Calculated properties

r²SCAN run on La3Mg3TlIn2 (P-62m) finished: mean Bader effective charge QB of La = 1.29 e, mean Bader effective charge QB of Mg = 1.22 e, mean Bader effective charge QB of Tl = -2.81 e, mean Bader effective charge QB of In = -2.35 e
r²SCAN+rVV10 run on ZnSiP (Cm) finished: mean Bader effective charge QB of Zn = 0.64 e, mean Bader effective charge QB of Si = 0.49 e, mean Bader effective charge QB of P = -1.13 e